Task: estimate the r²SCAN result for KCoZrS$_3$ in P2$_1$/m.
Answer: EFG V$_{zz}$ (K) -1.33 ×10²¹ V/m², EFG asymmetry parameter η at the K site 0.36, magnitude of the K quadrupole coupling constant 1.93 MHz, position of the highest-frequency peak in the potassium NQR spectrum 0.987 MHz, EFG V$_{zz}$ (Co) 2.05 ×10²¹ V/m² and EFG asymmetry parameter η at the Co site 0.29

Task: estimate the Boltzmann equation in the hybrid HSE06 result for calcite-type GaBO3 in R-3c (temperature: 300).
Answer: HSE06-BTE ⟨κ$_l$⟩ at room temperature 15.64 W m⁻¹ K⁻¹, min. principal κ$_L$ (300 K, BTE, HSE06) 15.52 W m⁻¹ K⁻¹, HSE06 Boltzmann-transport lattice thermal conductivity anisotropy (highest/lowest direction) at room temperature 1.02, mode-averaged relative phonon linewidth ⟨Γ/ω⟩ (HSE06 + BTE, 300 K) 1.16 % and off-diagonal fraction κ$_{OD}$/κ$_L$ at room temperature from phonon Boltzmann transport at the HSE06 level 2.57 %